We ran PBEsol on Nb4V2Mo3 (P-3m1, no. 164) and found that its unit cell volume (Z = 1) is 141.4 Å³ and its volume per atom is 15.72 Å³. When WRu (R-3m, no. 166) is calculated with PET-OMat-S (machine-learned potential), the unit cell volume (hexagonal axes, Z = 3) is 90.47 Å³. When LiMnGeF7 (Pnn2, no. 34) is calculated with r2SCAN+rVV10, the unit cell volume is 444.0 Å³ and the number of atoms in the cell is 40. When CaSc2HfO6 (R32) is calculated with SevenNet-l3i5 (machine-learned potential), the unit cell volume (hexagonal axes, Z = 3) is 374.7 Å³. We ran r²SCAN on Ag3VSe4 (P-43m, no. 215) (remark: doubtful: two programs disagree under PBEsol) and found that its unit cell volume (Z = 1) is 233.3 Å³. We ran PBEsol+D3(BJ)+SOC on NaYSSe (R3m, no. 160) and found that its unit cell volume (hexagonal axes) is 267.9 Å³ and its number of formula units Z is 3. We ran PET-OMat-S (machine-learned potential) on CrMn2Pt (Fm-3m, no. 225) and found that its unit cell volume (Z = 4) is 225.0 Å³ and its volume per atom is 14.07 Å³. We ran r²SCAN on Ba2SrPbTe2S2 (P2/m, no. 10) and found that its unit cell volume (8 atoms) is 283.2 Å³. We ran PBEsol on strontium fluoride (P4_2/mnm, no. 136) and found that its unit cell volume is 114.7 Å³ and its number of atoms in the cell is 6. When TiWPt6 (P-6m2, no. 187) is calculated with LDA, the unit cell volume (Z = 1) is 118.1 Å³. We ran r²SCAN on Y5Zn (P4/mmm) and found that its unit cell volume is 179.4 Å³ and its number of atoms in the cell is 6. When NbW4VC6 (P-6m2, no. 187) is calculated with AM05, the unit cell volume (12 atoms) is 122.6 Å³. When Ba2Ca2As2O (I4/mmm, no. 139) is calculated with WC, the unit cell volume (Z = 2) is 366.7 Å³. We ran PBEsol on Sc2PdPtZn (Cm, no. 8) and found that its unit cell volume (Z = 2) is 176.1 Å³ and its volume per atom is 17.61 Å³. We ran PBE on Zr3Ti2NiSb3 (P6_3/mcm, no. 193) and found that its unit cell volume (18 atoms) is 352.3 Å³ and its volume per atom is 19.57 Å³. We ran optB86b-vdW on molybdenum and found that its unit cell volume (2 atoms) is 31.17 Å³ and its volume per atom is 15.58 Å³. We ran PET-OMat-S (machine-learned potential) on MgHfZrZn (P4mm, no. 99) and found that its unit cell volume (4 atoms) is 81.92 Å³ and its volume per atom is 20.48 Å³. When Ni2PbO4 (Fd-3m, no. 227) is calculated with HSE06, the unit cell volume (56 atoms) is 653.0 Å³. We ran MACE-MPA-0 (machine-learned potential) on CdZnO2 (P4/nmm, no. 129) and found that its unit cell volume (8 atoms) is 131.0 Å³. We ran PBEsol on CaB2C2 (I4/mcm, no. 140) and found that its unit cell volume (Z = 4) is 206.8 Å³. When ZrGa2Al (I-4m2, no. 119) is calculated with MACE-MPA-0 (machine-learned potential), the unit cell volume is 137.5 Å³, the number of formula units Z is 2 and the volume per atom is 17.19 Å³. We ran PBE0 on CuCd(SeO3)2 (P21/c) and found that its unit cell volume (Z = 4) is 593.6 Å³. When Bi2ScInO (P4/mmm, no. 123) is calculated with r2SCAN+rVV10, the unit cell volume (5 atoms) is 116.0 Å³. We ran PBEsol on indium arsenide (P6_3/mmc, no. 194) and found that its unit cell volume (Z = 2) is 91.77 Å³ and its volume per atom is 22.94 Å³. We ran r²SCAN on Sr2AuBi (Fm-3m) and found that its unit cell volume is 506.2 Å³ and its number of atoms in the cell is 16. We ran PET-OMat-S (machine-learned potential) on LaIrZn (P-6m2, no. 187) and found that its unit cell volume is 66.90 Å³, its number of atoms in the cell is 3 and its volume per atom is 22.30 Å³. We ran r2SCAN+D4 on willemite-II silicon nitride (I-43d, no. 220) and found that its unit cell volume is 265.7 Å³, its number of atoms in the cell is 28 and its volume per atom is 9.488 Å³. When Li5PS (P4/mmm, no. 123) is calculated with PET-OMat-S (machine-learned potential), the unit cell volume (Z = 1) is 98.87 Å³. When LuCd2 (P6/mmm, no. 191) is calculated with r²SCAN, the unit cell volume (3 atoms) is 69.18 Å³ and the volume per atom is 23.06 Å³. When antifluorite sodium oxide is calculated with PBE+D3(BJ), the unit cell volume (12 atoms) is 165.4 Å³ and the volume per atom is 13.78 Å³. We ran r²SCAN on Sc2MgPd4Sn (R-3m, no. 166) and found that its unit cell volume (hexagonal axes, Z = 3) is 411.6 Å³. When NaLaRu2O6 (P4/mmm) is calculated with SevenNet-l3i5 (machine-learned potential), the unit cell volume (Z = 1) is 124.3 Å³.